Calculated properties

orthorhombic In2O3 (indium oxide) in Pbcn, orthorhombic
functional: DFT-r2SCAN
high-frequency dielectric constant ε∞ (r2SCAN): 4.68
measured: In2O3 (Ia-3): electronic permittivity = 4.5